First-principles data

At the r2SCAN level, a Cl–Na defect pair (Cl_O–Na_Cu) in cuprite Cu2O shows a metastable E(+/0) - E_VBM of 0.06 eV.

According to HSE06, a N–vacancy defect pair (N_O–V_O) in rutile GeO2 (P42/mnm, No. 136) (remark: N_O–v_O(+4) may not be converged) has a metastable E(4+/3+) - E_VBM of 0.28 eV and a metastable E_CBM - E(4+/3+) of 3.45 eV.